Calculated properties

ZnSnF4 in No. 1 | r2SCAN meta-GGA | vib. free energy (50 K) 41 meV per atom | vib. free energy (100 K) 37 meV per atom | vib. free energy (200 K) 21 meV per atom | vib. free energy (298 K) -5 meV per atom | vib. free energy (600 K) -126 meV per atom | vib. free energy (1000 K) -345 meV per atom
Yb2AlSi2 in No. 127 | r2SCAN meta-GGA | vib. free energy (50 K) 35 meV per atom | vib. free energy (100 K) 31 meV per atom | vib. free energy (200 K) 14 meV per atom | vib. free energy (298 K) -14 meV per atom | vib. free energy (600 K) -142 meV per atom | vib. free energy (1000 K) -371 meV per atom
Hf3TiN4 in No. 166 | r2SCAN meta-GGA | vib. free energy (50 K) 61 meV per atom | vib. free energy (100 K) 60 meV per atom | vib. free energy (200 K) 49 meV per atom | vib. free energy (298 K) 31 meV per atom | vib. free energy (600 K) -61 meV per atom | vib. free energy (1000 K) -239 meV per atom
CaMgCoF6 in P-31c | r²SCAN+U | vib. free energy (50 K) 52 meV per atom | vib. free energy (100 K) 50 meV per atom | vib. free energy (200 K) 40 meV per atom | vib. free energy (298 K) 21 meV per atom | vib. free energy (600 K) -77 meV per atom | vib. free energy (1000 K) -264 meV per atom
MgZnSe2 in P3m1 | r²SCAN+rVV10 | vib. free energy (50 K) 32 meV per atom | vib. free energy (100 K) 27 meV per atom | vib. free energy (200 K) 7 meV per atom | vib. free energy (298 K) -24 meV per atom | vib. free energy (600 K) -160 meV per atom | vib. free energy (1000 K) -401 meV per atom
KCuO in No. 139 | r2SCAN meta-GGA | vib. free energy (50 K) 44 meV per atom | vib. free energy (100 K) 40 meV per atom | vib. free energy (200 K) 23 meV per atom | vib. free energy (298 K) -4 meV per atom | vib. free energy (600 K) -127 meV per atom | vib. free energy (1000 K) -346 meV per atom
TiIrSi in No. 62 | r2SCAN meta-GGA | vib. free energy (50 K) 43 meV per atom | vib. free energy (100 K) 41 meV per atom | vib. free energy (200 K) 27 meV per atom | vib. free energy (298 K) 3 meV per atom | vib. free energy (600 K) -110 meV per atom | vib. free energy (1000 K) -318 meV per atom
Ba3CrNb2O9 in P-3m1 | r²SCAN+U | vib. free energy (50 K) 57 meV per atom | vib. free energy (100 K) 56 meV per atom | vib. free energy (200 K) 46 meV per atom | vib. free energy (298 K) 27 meV per atom | vib. free energy (600 K) -66 meV per atom | vib. free energy (1000 K) -247 meV per atom
MnHfO4 in No. 13 | r²SCAN+U | vib. free energy (50 K) 74 meV per atom | vib. free energy (100 K) 73 meV per atom | vib. free energy (200 K) 66 meV per atom | vib. free energy (298 K) 51 meV per atom | vib. free energy (600 K) -26 meV per atom | vib. free energy (1000 K) -183 meV per atom
Sr3PBr3 in No. 214 | r²SCAN+rVV10 | vib. free energy (50 K) 21 meV per atom | vib. free energy (100 K) 15 meV per atom | vib. free energy (200 K) -12 meV per atom | vib. free energy (298 K) -50 meV per atom | vib. free energy (600 K) -212 meV per atom | vib. free energy (1000 K) -485 meV per atom
BaPtF in No. 166 | r2SCAN meta-GGA | vib. free energy (50 K) 24 meV per atom | vib. free energy (100 K) 19 meV per atom | vib. free energy (200 K) -5 meV per atom | vib. free energy (298 K) -41 meV per atom | vib. free energy (600 K) -193 meV per atom | vib. free energy (1000 K) -455 meV per atom
AgMg2GaTe4 in I-42m | r²SCAN+rVV10 | vib. free energy (50 K) 24 meV per atom | vib. free energy (100 K) 17 meV per atom | vib. free energy (200 K) -9 meV per atom | vib. free energy (298 K) -47 meV per atom | vib. free energy (600 K) -205 meV per atom | vib. free energy (1000 K) -476 meV per atom
Bi4V2O11 in No. 2 | r2SCAN meta-GGA | vib. free energy (50 K) 58 meV per atom | vib. free energy (100 K) 54 meV per atom | vib. free energy (200 K) 40 meV per atom | vib. free energy (298 K) 17 meV per atom | vib. free energy (600 K) -91 meV per atom | vib. free energy (1000 K) -291 meV per atom
AgZn2AlTe4 in No. 121 | r²SCAN+rVV10 | vib. free energy (50 K) 24 meV per atom | vib. free energy (100 K) 17 meV per atom | vib. free energy (200 K) -9 meV per atom | vib. free energy (298 K) -46 meV per atom | vib. free energy (600 K) -204 meV per atom | vib. free energy (1000 K) -472 meV per atom
K2MnTe2 in No. 72 | r²SCAN+rVV10 | vib. free energy (50 K) 18 meV per atom | vib. free energy (100 K) 11 meV per atom | vib. free energy (200 K) -19 meV per atom | vib. free energy (298 K) -60 meV per atom | vib. free energy (600 K) -230 meV per atom | vib. free energy (1000 K) -516 meV per atom
Cs2(N3)Br in No. 127 | r²SCAN+rVV10 | vib. free energy (50 K) 61 meV per atom | vib. free energy (100 K) 54 meV per atom | vib. free energy (200 K) 28 meV per atom | vib. free energy (298 K) -8 meV per atom | vib. free energy (600 K) -155 meV per atom | vib. free energy (1000 K) -405 meV per atom
K6CoSe4 in No. 186 | r²SCAN+rVV10 | vib. free energy (50 K) 21 meV per atom | vib. free energy (100 K) 15 meV per atom | vib. free energy (200 K) -11 meV per atom | vib. free energy (298 K) -49 meV per atom | vib. free energy (600 K) -209 meV per atom | vib. free energy (1000 K) -482 meV per atom
Ba4La2RuSbO12 in C2/m | r2SCAN meta-GGA | vib. free energy (50 K) 50 meV per atom | vib. free energy (100 K) 47 meV per atom | vib. free energy (200 K) 32 meV per atom | vib. free energy (298 K) 9 meV per atom | vib. free energy (600 K) -102 meV per atom | vib. free energy (1000 K) -307 meV per atom
kermesite (antimony oxysulfide) | r²SCAN+rVV10 | vib. free energy (50 K) 40 meV per atom | vib. free energy (100 K) 36 meV per atom | vib. free energy (200 K) 18 meV per atom | vib. free energy (298 K) -9 meV per atom | vib. free energy (600 K) -135 meV per atom | vib. free energy (1000 K) -360 meV per atom